DFT results

AuRh2Pu in P4/mmm / r²SCAN / absorption of a small sphere in water (400 to 700 nm) 8.3 μm²/μm³ / absorption of a small sphere in water (700 to 1350 nm) 6.1 μm²/μm³
C4H14Br2N2O in C2/c / r2SCAN+rVV10 / electron density of states mass 0.75 m_e / effective density of conduction states at 300 K 1.6e+19 per cm³ / distance to the next conduction band 0.29 eV / hole mass 4.3 m_e / hole density of states mass 8.3 m_e / effective density of valence states at 300 K 5.9e+20 per cm³
MoSr2O5 in I4mm / GW (G0W0@HSE06) / calculated band gap 5.5 eV
Cd5STe4 in I-4 / Stillinger-Weber (force field) (remark: without LO-TO splitting) / highest zone-center phonon 335 cm-1
ZnSr2Ge2Si in P63/mmc / r²SCAN / states at the Fermi level per eV per atom of its element (Sr 4d) 0.077 / states at the Fermi level per eV per atom of its element (Zn 3d) 0.004 / states at the Fermi level per eV per atom of its element (Ge 4s) 0.025 / states at the Fermi level per eV per atom of its element (Ge 4p) 0.070 / states at the Fermi level per eV per atom of its element (Si 3p) 0.093
Ba2PI in R-3m / r2SCAN+rVV10 / electron effective mass 0.46 m_e
BeCN2 in I-4m2, +1% strain applied along the [001] axis / HSE06+BSE / binding energy of the lowest direct exciton 1.197 eV / refractive index at 589 nm with excitons 2.033
LiGeSe2 in P-1, substitutional antimony on the selenium site (SbSe), 2i site at (0.29, 0.78, 0.4) / r2SCAN with HSE06 band edges (remark: further charges may be stable) / emission width at 300 K (hole capture at charge -1) 0.33 eV
KFrSe5 in Cm / HSE / calculated least direct gap 1.96 eV / calculated band gap with spin-orbit coupling 1.72 eV / calculated least direct gap with spin-orbit coupling 1.91 eV
PbLi8O6 in R-3, substitutional nitrogen on the oxygen site (NO) / r2SCAN with HSE06 band edges (remark: further charges may be stable) / emission width at 300 K (hole capture at charge -1) 0.67 eV
Ga5Ru6Ti in Cmmm / r²SCAN / formation energy -0.5 eV/atom
KSbS2O8 in P21/c / r²SCAN / field gradient Vzz (K) -1.34 ×10²¹ V/m² / field gradient's asymmetry (K) 0.76 / quadrupole coupling size (K) 1.95 MHz / highest NQR line (K) 1.07 MHz / field gradient Vzz (Sb) -29.5 ×10²¹ V/m² / field gradient's asymmetry (Sb) 0.08
FrCs8 in I4/mmm / r²SCAN / nearest neighbours (Cs–Cs) 5.42 Å / nearest neighbours (Fr–Cs) 5.42 Å
Ba2CrTaO6 in P63/mmc / r2SCAN+U / largest atomic moment 2.35 μB / magnetisation 0.00 T / lead of parallel spins over the best other order -57 meV per magnetic atom
RuHf6Si2 in P-62m / r²SCAN / interband ε2 (0.5 eV) 78 / interband ε2 (0.75 eV) 45 / interband ε2 (1 eV) 38 / interband ε2 (1.25 eV) 24 / interband ε2 (1.5 eV) 26 / interband ε2 (2 eV) 19
Mo4NiGaC2 in P-6m2, on the lattice of V4NiGaC2 / r²SCAN / reflectance at 589 nm 56.16 % / refractive index at 589 nm 2.982 / extinction coefficient at 589 nm 3.369 / refractive index at 193 nm 2.087 / extinction coefficient at 193 nm 2.364
ScCu2O4 in C2/c, evaluated at temperature T = 300 K / r²SCAN / frequency below which heat is carried (50%) 88 cm-1 / frequency below which heat is carried (90%) 200 cm-1
Al3Ru2 in I4/mmm / mTASK / density of states within about 0.2 eV of the Fermi level 0.211 states/eV per atom
Zn2CuNiMg2 in C2/m / HSE / density 5.58 g/cm³ / energy above competing phases 7 meV/atom
Co4Fe3Ge2 in P-3m1 / HISS / calculated band gap 0.0 eV
kesterite Cu2ZnGeS4 in I-4, +3% biaxial strain in the (100) plane / GGA-PBEsol / lowest optical phonon at the zone centre (negative if imaginary) 82.28 cm⁻¹
LaSc5Al4 in P4/mmm / r²SCAN / states at the Fermi level per eV per atom of its element (La 5d) 0.89 / states at the Fermi level per eV per atom of its element (La 4f) 0.15 / states at the Fermi level per eV per atom of its element (Sc 3d) 0.61 / states at the Fermi level per eV per atom of its element (Al 3p) 0.10
SrCo3(P2O7)2 in P21/c, at 300 K / r2SCAN+U / frequency below which heat is carried (50%) 60 cm-1 / frequency below which heat is carried (90%) 164 cm-1
KLiNp2Se4 in Cmcm / r2SCAN+rVV10 / quadrupole coupling size (Li) 0.052 MHz / highest NQR line (Li) 0.027 MHz
Pt3CaO6 in Cmmm, n-type carriers / r2SCAN with spin–orbit coupling (remark: The undoped crystal's own electrons and holes change the coefficient by 10 μV/K or more up to 10¹⁹ per cm³ at 300 K, up to 10²⁰ at 600 K and up to 10²¹ at 900 K, and the second set's often at heavier doping and lower temperature too. Those values, of which some even have their sign reversed, hang on the gap, and on giving electrons and holes the same relaxation time. r2SCAN usually makes a gap too narrow. HSE06 gives these bands a gap of 1.02 eV) / Seebeck coefficient at 600 K (doping 1e+18 per cm³) 205 μV/K / Seebeck coefficient at 600 K (doping 1e+19 per cm³) 174 μV/K / Seebeck coefficient at 600 K (doping 1e+20 per cm³) -124 μV/K / Seebeck coefficient at 600 K (doping 1e+21 per cm³) -152 μV/K
InMg5 in P-62m / optB86b-vdW / volume 23 Å³/atom
Cu4Ta5Ge4 in I4/m / r²SCAN / nearest neighbours (Cu–Ge) 2.37 Å / nearest neighbours (Ta–Ge) 2.62 Å
Tc2O3F2 in P-1 / r2SCAN shifted to the HSE06 gap / refractive index at long wavelengths 2.66 / electronic permittivity 7.08 / refractive index at 589 nm 3.08 / birefringence at long wavelengths 0.792 / birefringence at 589 nm 1.233 / onset of direct absorption at 1 per μm 2.39 eV
WNb2S6 in C2/m / r2SCAN+rVV10 / mean Bader charge (Nb) 1.87 e / mean Bader charge (W) 1.33 e / mean Bader charge (S) -0.84 e
WSb2O6 in P-1, substitutional carbon on the oxygen site (CO), 2i site at (0.02, 0.74, 0.94) / HSE / transition level above valence band (+4/+3) 1.83 eV / transition level below conduction band (+4/+3) 0.61 eV
kagome Sn6V6Lu / r²SCAN / colour CIELAB (L*) 73 / colour CIELAB (a*) 1 / colour CIELAB (b*) 3 / colour CIELAB (C*) 3
CuPd(110)–aluminum fluoride (10−10) interface / r2SCAN+rVV10 (remark: this method failed a lab check: a work of adhesion's change between two substrates) / work of separation 0.25 J/m² / work of adhesion (at most twice the metal's surface energy) 0.25 J/m² / contact angle 151 degrees